DFT results

According to r2SCAN meta-GGA, Fe2Pd8Si in C2/m has a μ_0M_s of 0.60 T and a spin polarization at the Fermi level of -45 %.
According to r2SCAN meta-GGA, CoFe3Rh4 in Im-3m has a cell volume per atom of 13.3 Å³ per atom.
According to r²SCAN+rVV10, GaSc3Te6 in Cmc2_1 has a me* of 0.79 mₑ.
According to PET-OMat-S (machine-learned potential), Sc2TiGaC in P4/mmm has a cell volume per atom of 16.7 Å³ per atom.
At the r2SCAN meta-GGA level, Te substituting for As in BeGeAs2 in I-42d (1 in 20) shows an a-axis lattice constant of 5.427 Å, a lattice parameter c of 10.90 Å, an average nearest-neighbor distance at the 4-coordinate dopant site of 2.553 Å and an atomic volume change ΔΩ/Ω0 of 1.512 %.
At the r²SCAN+U level, CrF6MgNa in P-31c shows a heat of formation of -3.33 eV per atom.
At the r²SCAN+rVV10 with HSE06 band edges level, Im-3m Nb(110) on Pm-3m TlCl(110) (remark: this method failed a lab check: a barrier's change between two metals on one substrate) shows a p-type SBH of 1.89 eV.
At the G0W0@HSE06 level, FeO3Ti in P-1 shows a minimum spin-conserving direct band gap (HSE06+G0W0) of 2.56 eV, a spin splitting of the conduction band edge (HSE06+G0W0) of 0.00 eV, a HSE06+G0W0 band gap of 2.49 eV and a valence band edge spin splitting (HSE06+G0W0) of 0.00 eV.
At the r2SCAN meta-GGA level, Al3Ca2Ir in P6_3/mmc shows a critical temperature for superconductivity with Coulomb parameter μ* = 0.10 of 1.1 K and a critical temperature for superconductivity with Coulomb parameter μ* = 0.16 of 0.16 K.
At the r²SCAN+rVV10 level, Pa-3 RuSe2(100) on Cmcm SnSe(010) shows a work of separation W_sep of 0.700 J m-2, a shortest distance across the interface of 2.80 Å and an interface dipole Δ of 0.638 eV.
According to r2SCAN meta-GGA, Sc4Co3Pt in Pmmm has an unsigned on-site spin magnetic moment (Co, w/ SOC) of 1.30 Bohr magnetons and a net spin moment with SOC of 1.24 μB per formula unit.
At the r²SCAN+rVV10 with HSE06 band edges level, trigonal Te (10-10) with a hexagonal BN (0001) overlayer shows a valence band step from Te to BN of -1.97 eV and a conduction band step from Te to BN of 3.14 eV.
According to r²SCAN+rVV10, Pb3S6Tl2U in C2/m has an energy above hull (E_hull) of 23 meV atom⁻¹, a cohesive energy Ec of 4.10 eV per atom, a mass per unit volume of 7.46 g/cm^3 and a spin-orbit-corrected formation energy per atom of -0.806 eV per atom.
According to r²SCAN+rVV10, tetragonal AgInS2 (101) with a hexagonal MgB2 (10-10) overlayer has a shortest distance across the interface of 2.28 Å and an interface dipole Δ of -0.82 eV.
According to GGA-PBEsol, KLiNb2O6 in R3m has a me* of 0.81 mₑ.
According to GGA-PBEsol, Cu3Ga8Ir in Pm-3m has an incompressibility of 100 GPa.
According to r2SCAN meta-GGA, AlGa3La2Pt4 in P-4m2 has a calculated energy gap of 0.00 eV.
At the r²SCAN+U level, FeK2Li3O4 in P2_1/c shows an incompressibility of 63 GPa.
According to HSE06 hybrid DFT, I-42d CdGeAs2(110) on P-4m2 AlInAs2(100) [zincblende (110)] (remark: not checked against measurements) has a valence band step from AlInAs2 to CdGeAs2 of 0.21 eV and a conduction band step from AlInAs2 to CdGeAs2 of -0.75 eV.
According to r²SCAN+rVV10, PuS2Br2 in C2/m has an energy above hull (E_hull) of 22 meV atom⁻¹, a cohesive energy Ec of 3.95 eV per atom, a mass per unit volume of 5.30 g/cm^3 and a spin-orbit-corrected formation energy per atom of -1.388 eV per atom.
At the r2SCAN meta-GGA level, Ag5InSb in P4/mmm shows an electronic density of states near the Fermi level (within about 0.2 eV) of 0.313 states/eV per atom.
At the r2SCAN meta-GGA level, Al2Fe3Mg in P-3m1 shows a largest local moment of 2.81 Bohr magnetons, a μ_0M_s of 1.01 T, an abs((N_↑ − N_↓)/(N_↑ + N_↓)) at EF of 41 % and an energy of the lowest non-ferromagnetic order relative to the ferromagnetic state of 4 meV per magnetic atom.
According to r²SCAN shifted to the HSE06 gap, Li2S2Zn in P3m1 has an index of refraction at 589 nm for light polarized perpendicular to the c-axis of 2.25 and a c-axis refractive index at 589 nm of 2.26.
At the HSE06 hybrid DFT level, B on Si's site next to F on O's site in Si2N2O in Cmc21 (remark: B_Si–F_O(-2) is lower with its parts further apart; the host may rearrange around B_Si–F_O(-2); shallow levels aren't counted) shows a q_min (most negative stable charge) of -2 e.
According to r²SCAN+rVV10 shifted to the HSE06 gap, PuRb2S6Y2 in C2/m has a calculated absorption edge offset above Eg of 0.11 eV, a direct optical absorption onset E_onset at 10 μm⁻¹ of 3.19 eV, a linear absorption coefficient (direct transitions, 589 nm) of 0.00 per μm and an ideal solar cell efficiency for a 0.5 μm thick absorber with direct absorption only of 11.5 %.
At the r2SCAN meta-GGA level, AgGe4Sr2Zn3 in P-4m2 shows a 4p-projected electron count per Ge site in the occupied bands of 3.7 and an occupied Ge 4p band centre relative to EF of -2.64 eV.
At the PBEsol on HSE06 bands+SOC level, Ag2S2Sr in P-3m1 shows an isotropic average of the electron mobility at T = 300 K of 193.4 cm2/V·s, an in-plane (basal) electron mobility at 300 K of 188.7 cm2/V·s and an electron mobility along the c axis at 300 K of 202.8 cm2/V·s.
According to r²SCAN+rVV10 with HSE06 band edges, cubic GeTe (100) with a rock-salt MgO (100) overlayer, coincidence cell 2 has a valence band step from GeTe to MgO of -2.17 eV and a conduction band step from GeTe to MgO of 4.24 eV.
According to r2SCAN meta-GGA, rhombohedral LiNbO3 in R3c has a C11 of 207 GPa, a C12 of 61.9 GPa, a C13 of 68.7 GPa, a C33 of 240 GPa, a C44 of 59.1 GPa and a C14 of 10.9 GPa. Experimentally, it has a C11 of 201.6 GPa (trigonal, single crystal, 293 K, ultrasonic), a C12 of 54 GPa (single crystal, constant electric field), a C13 of 75 GPa (trigonal, single crystal, 293 K, ultrasonic), a C33 of 245 GPa (trigonal, single crystal, 298 K) and a C44 of 60.1 GPa (trigonal, single crystal, 293 K, ultrasonic).
At the r2SCAN meta-GGA level, LiCa2Al3 in R-3m shows a phonon-limited resistivity at 300 K along the most conductive direction (r2SCAN) of 17.37 uOhm cm, a ρ_max/ρ_min over crystal directions in r2SCAN of 2.13, an electrical resistivity due to phonon scattering at 77 K, calculated with Ziman's formula and the r2SCAN functional of 2.46 uOhm cm, a phonon-limited temperature coefficient of resistivity α (r2SCAN, 300 K) of 0.380 % per K, a Drude relaxation time at 300 K (r2SCAN) of 9.6 fs and a r2SCAN plasma frequency of 4.91 eV.
At the r2SCAN meta-GGA level, Ca2PdSi in Amm2 shows a calculated energy gap of 0.00 eV.
At the r²SCAN+rVV10 level, amorphous C58H23Si13N6 at 2.253 g/cm³ (remark: a learned potential made the glass) shows a pressure P of 3.1 GPa.